CdHg$_3$Te$_4$ in I$\bar{4}$2m by Stillinger-Weber (force field) => unit cell volume 540.3 Å³, number of formula units Z 2, volume per atom 33.77 Å³
GeBi$_2$Te$_4$ in R$\bar{3}$m by LDA => unit cell volume (hexagonal axes, 21 atoms) 655.6 Å³
FeBr$_4$ in I$\bar{4}$2m by rVV10 => unit cell volume (10 atoms) 298.4 Å³
Ag$_2$GeS$_3$ in Cc by r²SCAN => unit cell volume (24 atoms) 533.5 Å³
K4HgP2 in R-3m by PBEsol => unit cell volume (hexagonal axes) 733.0 Å³, number of formula units Z 3, volume per atom 34.90 Å³
MgHf2Ti in Pmm2 by PBEsol => unit cell volume 241.5 Å³, number of formula units Z 3, volume per atom 20.12 Å³
antifluorite potassium selenide by PET-OMat-S (machine-learned potential) => unit cell volume (Z = 4) 466.7 Å³
KCdF2Br in P4/mmm by vdW-DF-cx => unit cell volume (Z = 1) 109.7 Å³, volume per atom 21.95 Å³
ordered Hf$_{0.75}$Zr$_{0.25}$O$_2$ in P$\bar{4}$m2 by PBE => unit cell volume 136.3 Å³, number of atoms in the cell 12
Sn$_3$GeSe$_4$ in R3m by PBEsol => unit cell volume (hexagonal axes) 619.7 Å³, number of formula units Z 3
Ga$_5$Si in P$\bar{6}$2m by r²SCAN => unit cell volume (Z = 1) 104.4 Å³, volume per atom 17.39 Å³
isokite (CaMgPO$_4$F) by SevenNet-0+D3(BJ) (machine-learned potential) => unit cell volume (Z = 4) 366.9 Å³
CsCl-type LiAu in Pm-3m by PET-MAD-S 1.6 (machine-learned potential) => unit cell volume 29.99 Å³, number of formula units Z 1, volume per atom 15.00 Å³
bismuth selenide in R$\bar{3}$c by optPBE-vdW => unit cell volume (hexagonal axes, 30 atoms) 975.0 Å³, volume per atom 32.50 Å³
KAg$_{23}$Ni$_7$AuF$_{48}$ in P$\bar{1}$ by r2SCAN+U => unit cell volume (80 atoms) 1094 Å³
rhombohedral Cl$_{2}$F$_{6}$Ru in R-3 by rev-vdW-DF2 => unit cell volume (hexagonal axes) 447.6 Å³, number of formula units Z 3
La4RhAgAu2 in R-3m by r²SCAN => unit cell volume (hexagonal axes) 623.8 Å³, number of atoms in the cell 24
trigonal HfS$_{6}$TiZr in P3m1 by r²SCAN => unit cell volume (Z = 1) 166.1 Å³
NiCoSnF$_6$ in P312 by r2SCAN+U => unit cell volume (Z = 1) 125.6 Å³, volume per atom 13.96 Å³
CuN3 in I41/a by r²SCAN => unit cell volume 409.3 Å³, number of atoms in the cell 32
LaPt$_3$B in P4mm by HSE06 => unit cell volume (Z = 1) 83.18 Å³
Ti$_4$V$_2$Sn$_3$C$_3$ in C2/c by r²SCAN => unit cell volume (48 atoms) 690.2 Å³
ZrTiB$_2$ in P2$_1$/c by PET-OMat-S (machine-learned potential) => unit cell volume 195.2 Å³, number of formula units Z 4
TlCl$_2$ in P4/nbm by r2SCAN+rVV10 => unit cell volume 364.9 Å³, number of atoms in the cell 12
Li2TaNbO6 in R3 by CHGNet 0.3.0 (machine-learned potential) => unit cell volume (hexagonal axes) 331.1 Å³, number of formula units Z 3
ScCo in Pm$\bar{3}$m by r²SCAN => unit cell volume (2 atoms) 30.90 Å³
CaFeO$_2$Cl in C2/m by CHGNet 0.3.0 (machine-learned potential) => unit cell volume 338.3 Å³, number of formula units Z 4
Zr2TaVGe2 in Immm by PBEsol => unit cell volume (Z = 2) 207.0 Å³, volume per atom 17.25 Å³
Hf$_3$Ge$_2$ in Cmmm by r²SCAN => unit cell volume (Z = 2) 193.2 Å³
Rb$_7$Na$_4$Ce$_4$CuF$_{24}$ in P1 by r2SCAN+U => unit cell volume 732.4 Å³, number of formula units Z 1
Li$_2$SO$_4$·H$_2$O in P2$_1$ by AM05 => unit cell volume 213.4 Å³, number of atoms in the cell 20
Sc$_2$Cu$_2$In in P4/mbm by PET-MAD-S 1.6 (machine-learned potential) => unit cell volume 179.4 Å³, number of formula units Z 2